First-principles data

When Hf2SiN (P63/mmc) is calculated with TM, the volume is 14.5 Å³/atom.
When BaCu2S2 (Pnma) is calculated with DFT (r2SCAN), the distance to the next valence band is 0.15 eV.
When Pt3Cu6Au (P21/m, #11) is calculated with DFT (r2SCAN), the nearest neighbours (Pt–Cu) is 2.55 Å, the nearest neighbours (Cu–Cu) is 2.57 Å and the nearest neighbours (Cu–Au) is 2.60 Å.
When Ag4RhF7 (F-43m, #216) is calculated with DFT (r2SCAN), the largest electrons' part of the Pockels coefficient is 0.98 pm/V and the refractive index is 1.864.
We ran hybrid DFT (HSE06) on a random mixed crystal of ZnSnSbP (I-42d, #122) and found that its theoretical band gap is 0.71 eV.
We ran hybrid DFT (HSE06) on BiAlSbO6 (P-31c, #163) and found that its theoretical band gap with spin-orbit coupling is 0.00 eV.
We ran DFT (r2SCAN) on CsCl-type YbIn and found that its energy of formation is -0.62 eV/atom.
When RbLaSnSe3 (P21/m, #11) is calculated with r2SCAN+rVV10, the nearest neighbours (Sn–Se) is 2.64 Å, the nearest neighbours (La–Se) is 2.96 Å and the nearest neighbours (Rb–Se) is 3.44 Å.